r2SCAN gives MgIn2Si2O8 [P2_1/c] a magnetization M of 0.00 μ_B/atom.